{"formula": "rhombohedral Fe₂HfTiO₆", "sg": "R3, #146", "xc": "DFT-PBE", "remark": "another spin order may be lower", "magnetic moment [μB/formula unit]": 7.78}
{"formula": "CsLiMg2Bi2", "sg": "C2/m", "xc": "HSEsol", "magnetic moment [μB/formula unit]": 0.00}
{"formula": "orthorhombic HgSnS₃", "sg": "Cmc2₁, #36", "xc": "HSE06+D3", "magnetic moment [μB/formula unit]": 0.00}
{"formula": "K2LiAlH6", "sg": "R-3m", "xc": "DFT-PBE", "magnetic moment [μB/formula unit]": 0.00}
{"formula": "Mg7TaO5N3", "sg": "P4mm", "xc": "r²SCAN+rVV10", "magnetic moment [μB/formula unit]": 0.00}
{"formula": "NaIn2UCl6", "sg": "R3", "xc": "r²SCAN+U", "magnetic moment [μB/formula unit]": 3.0}
{"formula": "HfAl4Si2C6", "sg": "P-3m1", "xc": "DFT (r2SCAN)", "magnetic moment [μB/formula unit]": 0.00}
{"formula": "cubic MnIr₇", "sg": "Fm-3m, #225", "xc": "hybrid DFT (HSE06)", "remark": "not the ground state", "magnetic moment [μB/formula unit]": 4.87}
{"formula": "monoclinic Na₂CeGeTe₄", "sg": "P2/m, #10", "xc": "r²SCAN+rVV10", "magnetic moment [μB/formula unit]": 0.00}
{"formula": "cubic BiRhS", "sg": "P2₁3, #198", "xc": "DFT (r2SCAN)", "magnetic moment [μB/formula unit]": 0.00}
{"formula": "rhombohedral Bi₂Cd₃OF₁₀", "sg": "R-3m, #166", "xc": "r²SCAN+rVV10", "magnetic moment [μB/formula unit]": 0.00}
{"formula": "trigonal Mg₂MnO₃", "sg": "P-3m1, #164", "xc": "r²SCAN+U", "magnetic moment [μB/formula unit]": 0.00}
{"formula": "Rb2SF6", "sg": "C2/m", "xc": "DFT (r2SCAN)", "magnetic moment [μB/formula unit]": 0.00}
{"formula": "monoclinic Re₃Mn₃Sn₂", "sg": "Pm, #6", "xc": "DFT (LDA)", "remark": "another spin order may be lower", "magnetic moment [μB/formula unit]": 3.24}
{"formula": "ScW2N5", "sg": "C2/c", "xc": "DFT (r2SCAN)", "magnetic moment [μB/formula unit]": 0.00}
{"formula": "orthorhombic Na₂PuBr₅", "sg": "Cmcm, #63", "xc": "r²SCAN+U", "magnetic moment [μB/formula unit]": 5.00}
{"formula": "MnPdSi", "sg": "P-62m", "xc": "DFT-PBE", "magnetic moment [μB/formula unit]": 3.13}
{"formula": "trigonal VSn₄S₄Se₆", "sg": "P3m1, #156", "xc": "DFT (LDA)", "remark": "another spin order may be lower", "magnetic moment [μB/formula unit]": 1.15}
{"formula": "trigonal Ru₂Co", "sg": "P-3m1, #164", "xc": "optB88-vdW", "remark": "other calculations of this phase find no net moment", "magnetic moment [μB/formula unit]": 0.73}
{"formula": "monoclinic Pb₂MnAlO₂(BO₃)₂", "sg": "P2₁/c, #14", "xc": "r²SCAN+U", "magnetic moment [μB/formula unit]": 4.00}
{"formula": "orthorhombic Ca₂ScCAs", "sg": "Pnma, #62", "xc": "r²SCAN+rVV10", "magnetic moment [μB/formula unit]": 0.00}
{"formula": "cubic CaNdB₁₂", "sg": "Fm-3m, #225", "xc": "DFT (r2SCAN)", "remark": "4f moments left out", "magnetic moment [μB/formula unit]": 0.00}
{"formula": "hexagonal Cu₃Sn", "sg": "P6₃/mmc, #194", "xc": "r²SCAN+rVV10", "magnetic moment [μB/formula unit]": 0.00}
{"formula": "monoclinic Zr₂GeO₆", "sg": "C2/c, #15", "xc": "r²SCAN+rVV10", "magnetic moment [μB/formula unit]": 0.00}